Crystal; Symmetry; Functional; Result
Ag5Al2; R-3m; r2SCAN; cell volume (hexagonal axes, 21 atoms) 352.0 Å³
HfZrO4; P2_1/m; PET-OMat-S (machine-learned potential); "cell volume 136.8 Å³; number of atoms in the cell 12"
Sc6Cd5Si; Cmmm; PBEsol; "cell volume (Z = 2) 489.6 Å³; volume per atom 20.40 Å³"
ScP2; P6/mmm; PET-OMAD-S (machine-learned potential); cell volume (Z = 1) 48.00 Å³